DFT results

ScSb2O4Cl in P4/mmm
functional: DFT-r2SCAN
net spin moment: 0.00 Bohr magnetons per atom

Li₂Rh in P6/mmm, no. 191
functional: DFT-PBEsol
net spin moment: 0.00 Bohr magnetons per atom

Mg2PdPt in I4/mmm
functional: DFT-r2SCAN
net spin moment: 0.00 Bohr magnetons per atom

HoBS₃ in P6₃/m, no. 176
functional: r2SCAN+rVV10
remark: 4f moments left out
net spin moment: 0.00 Bohr magnetons per atom